Crystal  Space group  Method  Reflectance at 450 nm [%]  Reflectance at 550 nm [%]  Reflectance at 633 nm [%]  Reflectance at 650 nm [%]
RuRh$_3$In$_4$  P4/mmm  r²SCAN  47  48  50  50
LaRh$_2$SbP  P4/nmm  r²SCAN  44  42  50  50
C<sub>2</sub>InSiZr<sub>4</sub>  #187  r²SCAN  44  49  52  53
La$_2$Ir$_4$GeP$_3$  P-4m2  r²SCAN  41  42  45  45
NiIn$_2$  Fm-3m  r²SCAN  68  49  48  50
Ca$_2$RhAu  P4/mmm  r²SCAN  60  58  68  69
Sr$_3$AlTi$_2$O$_9$  P-3m1  r²SCAN  14  12  10  10
BaLaAu$_2$  P2$_1$/m  r²SCAN  32  52  57  58
ordered Sr$_2$Ga$_{0.5}$Al$_{0.5}$  P4/mmm  r²SCAN  42  56  64  65
Ca$_3$Pt$_2$Zn$_2$As$_4$  P-3m1  r²SCAN  34  29  37  40
ZrCuGaGe  P4/nmm  r²SCAN  48  44  47  48
HfZrAuZn  Amm2  r²SCAN  42  46  53  54
Zr4SnSi  P4/mcc  r²SCAN  47  48  52  53
Sr$_4$RhAg$_2$  C2/m  r²SCAN  51  54  58  59
Pd$_2$CuAu$_3$  Cmmm  r²SCAN  51  58  62  63
WPd$_2$  Immm  r²SCAN  56  56  58  58
ordered NbW$_{1.5}$Mo$_{0.5}$  Imma  r²SCAN  55  56  60  61
Sr$_2$RhPt$_3$In$_4$  P-4m2  r²SCAN  53  62  64  64
YScAu$_2$Si$_2$  P3m1  r²SCAN  52  56  59  59
Ca$_2$Ni$_3$Ge  P6$_3$/mmc  r²SCAN  50  50  59  61
La4PtAu3  Pmm2  r²SCAN  37  53  61  61
ZrRhGa2  Cmcm  r²SCAN  48  46  52  53
MoPt$_3$  Pmmn  r²SCAN  65  66  65  65
TaNiRuPt  Pmmm  r²SCAN  62  62  62  62